The (101) facet of MoSi2-type PdZr2 (No. 139) (top layer Zr, then Zr) was studied in r²SCAN, where its work function equals 3.47 eV.
Within r²SCAN, Mg8Pd2In3 (Cmmm) is found to have a hyperbolic bandwidth of 0.00 eV and an average interband dielectric loss factor ε″ over the 800–2500 nm band of 52.
Within r2SCAN+rVV10 with HSE06 band edges, interstitial Au in Au2O(SeO3)2 (Pba2) is found to have a zero-phonon transition energy for hole capture by the q = 0 defect of 2.26 eV, a reorganisation energy λ for hole capture by a centre of charge 0 of 0.91 eV, a ⟨ħω⟩ (h⁺ capture, initial q = 0) of 33 meV, a classical barrier ΔE_b for non-radiative hole capture in the 0 charge state of 0.50 eV, a luminescence peak if a centre of charge 0 captures a hole radiatively of 1.35 eV and an emission linewidth at 300 K for hole capture by the 0 charge state of 0.54 eV.
FeCo6Si3 (P21/m) was studied in r²SCAN, where its second-order elastic constant C44 equals 92.0 GPa, its second-order elastic constant C55 equals 90.0 GPa, its second-order elastic constant C66 equals 117 GPa, its second-order elastic constant C15 equals -32.2 GPa, its second-order elastic constant C25 equals 39.0 GPa and its second-order elastic constant C35 equals 3.2 GPa.
Within HSE, the random-alloy phase of As2Te2.222Se0.778 (No. 12) is found to have a conduction band edge near k = (0.03, 0, 0.31) relative to the VBM of 0.83 eV, a conduction band edge near k = (0.62, 0, −0.49) relative to the VBM of 0.83 eV, a conduction band edge near k = (0.26, 0, −0.47) relative to the VBM of 0.90 eV and a gap from the valence-band maximum to the conduction-band edge at zone-boundary k = (1, 0, 0) of 0.94 eV.
tetragonal Ga2ZnRh3 (No. 123) was studied in r²SCAN, where its Re(ε) at 633 nm equals 3.3 and its imaginary permittivity ε″ at 633 nm equals 18.
Within r2SCAN+rVV10, Si8B9C78N5 glass (at.%, ρ = 3.133 g/cm³) (remark: a learned potential made the glass; the glass is under strong stress) is found to have a glass-limit thermal conductivity at 300 K from Cahill's formula of 1.9 W m-1 K-1, a Cahill-Pohl minimum thermal conductivity at high temperature of 4.7 W m-1 K-1, a longitudinal wave velocity of 14.1 km s⁻¹ and a shear wave velocity of 8.58 km s⁻¹.
tetragonal SrSiP2 (No. 122) was studied in r²SCAN (remark: signs depend on the cell's orientation), where its SHG tensor component d14 equals 26.8 pm/V.
Within HISS, D019 V3Sn (P63/mmc) is found to have a near-Fermi-level density of states (DOS, window half-width ≈ 0.2 eV) of 0.646 states/eV per atom.
GaGeAt (Cmcm) was studied in r2SCAN+rVV10, where its Ga 4s electron count per atom (filled states) equals 1.2, its gallium 4s band centre (filled states only, valence band top at zero) equals -7.07 eV, its Ga 4p electron count per atom (filled states) equals 1.8, its gallium 4p band centre (filled states only, valence band top at zero) equals -4.74 eV, its Ge 4s electron count per atom (filled states) equals 1.3 and its germanium 4s band centre (filled states only, valence band top at zero) equals -9.23 eV.
Within r²SCAN, monoclinic Mo5Si2 (No. 5) is found to have a theoretical density of 8.76 g/cc, a formation energy with respect to competing phases of 46 meV atom⁻¹, a cohesive energy (E_coh) of 5.66 eV atom⁻¹ and an electronic density of states at the Fermi level N(E_F) of 0.44 per eV per atom.
perovskite ScNdO3 was studied in r²SCAN, where its shear modulus G equals 88.4 GPa and its elastic modulus equals 227 GPa.
Within HSE, monoclinic Hg2Pb3MgTe6 (No. 5) is found to have a theoretical density of 6.103 g/cc, an average distance from each atom to its closest neighbor of 2.918 Å, a length of lattice vector a of 6.802 Å, a lattice constant b of 21.23 Å, a length of lattice vector c of 6.831 Å and a conventional unit cell angle β of 90.84 degrees.
Within r²SCAN, the Mössbauer hyperfine parameters of 193Ir in cubic IrFeK2O6 (No. 225) is found to have an Ir isomer shift relative to Ir metal of 1.32 mm/s.
Within HSE, KYMnWO6 (P21) is found to have a calculated minimum direct band gap of 3.48 eV.
Within r2SCAN+U, serrabrancaite (MnPO4·H2O) (at 300 K) is found to have an isochoric heat capacity Cv of 2.38 MJ/(m³ K).
hexagonal Gd3WO9B (No. 173) was studied in r²SCAN, where its electric field gradient V_zz at Gd equals -15.2 ×10²¹ V/m², its (V_xx − V_yy)/V_zz at the Gd site equals 0.31, its abs(C_Q) for Gd equals 467 MHz, its highest NQR transition frequency for Gd equals 237 MHz, its electric field gradient V_zz at W equals -26.1 ×10²¹ V/m² and its (V_xx − V_yy)/V_zz at the W site equals 0.00.
trigonal ScPbRbBr6 (No. 163) was studied in r2SCAN shifted to the HSE06 gap + SOC, where its zero-frequency electronic refractive index equals 1.90, its ε_inf equals 3.60, its refractive index n (λ = 589 nm) equals 1.97, its long-wavelength birefringence equals 0.078, its refractive-index anisotropy at 589 nm equals 0.101 and its constringence equals 16.
Within r2SCAN with HSE06 band edges, Se vacancy in FeSbSe (P21/c) is found to have an unpaired electron count at charge +1 of 1, an unpaired electron count at charge 0 of 2 and an unpaired electron count at charge -1 of 1.
Within r2SCAN+rVV10 with HSE06 band edges, Ac(110) [Fm-3m] on MgSiAs2(101) [I-42d] (remark: this method failed a lab check: a barrier's change between two metals on one substrate) is found to have an n-type Schottky barrier height of 0.34 eV and a p-type Schottky barrier height of 1.42 eV.
Within r²SCAN, trigonal Ga2Zn2MgLa (No. 164) is found to have a second-order elastic constant C11 of 154 GPa, a second-order elastic constant C12 of 39.2 GPa, a second-order elastic constant C13 of 35.7 GPa, a second-order elastic constant C33 of 111 GPa, a second-order elastic constant C44 of 38.2 GPa and a second-order elastic constant C14 of 8.1 GPa.
orthorhombic NiEuSi2 (No. 63) was studied in r2SCAN+U, where its asymptotic Curie temperature equals -58 K.
Within r²SCAN, the (11-3) surface of La2NiPtO6 (P21/c) is found to have a surface energy γ of 1.47 J m-2.
rhombohedral Am2ON (No. 166) was studied in r²SCAN, where its ρλ product along the least favorable axis equals 30.5 ×10⁻¹⁶ Ω m² and its current spin polarization equals 98 %.